Calculated properties

Task: estimate the SevenNet-0 (machine-learned potential) result for Ba3Ta2TiO9 (space group P-3m1).
Answer: bulk modulus K 155 GPa

Q: What does DFT-r2SCAN give for MgZnPtO4 (space group Imma)?
A: The bulk modulus K is 162 GPa.

Task: estimate the DFT-r2SCAN result for TiTaB4 (space group Immm).
Answer: bulk modulus K 291 GPa

Task: estimate the DFT-r2SCAN result for Sc3Mg3Pt2Au (space group P-62m).
Answer: bulk modulus K 97 GPa

Task: estimate the DFT-r2SCAN result for Rh2IrTe6 (space group C2/m).
Answer: bulk modulus K 89 GPa

Q: What does DFT-r2SCAN give for BaSnB12 (space group Fm-3m)?
A: The bulk modulus K is 153 GPa.

Q: What does DFT-r2SCAN give for Sr2Pd4GeAs3 (space group P-4m2)?
A: The bulk modulus K is 95 GPa.

Task: estimate the DFT-r2SCAN result for LaIrIn2 (space group Cmcm).
Answer: bulk modulus K 90 GPa

Task: estimate the DFT-r2SCAN result for Zn2(AsO4)(OH) (space group P-1).
Answer: bulk modulus K 68 GPa

Task: estimate the DFT-r2SCAN result for YbAu (space group Pnma).
Answer: bulk modulus K 68 GPa

Task: estimate the DFT-r2SCAN result for YMg2SnN (space group P4/mmm).
Answer: bulk modulus K 89 GPa

Q: What does DFT-r2SCAN give for ZrPd2Au6 (space group C2/m)?
A: The bulk modulus K is 157 GPa.

Task: estimate the DFT-r2SCAN result for MnTi3N4 (space group R-3m).
Answer: bulk modulus K 247 GPa

Task: estimate the DFT-r2SCAN result for Pd2Te (space group Pnma).
Answer: bulk modulus K 111 GPa